Simulation summary

1. Au2GaNi [P4/mmm]: DFT (PBEsol) elastic stiffness coefficient c13 159.5 GPa, elastic stiffness coefficient c33 188.3 GPa, elastic stiffness coefficient c44 61.49 GPa, νH 0.402, longitudinal acoustic velocity (polycrystalline average) 3.825 km/s, transverse acoustic velocity vT in polycrystalline form 1.546 km/s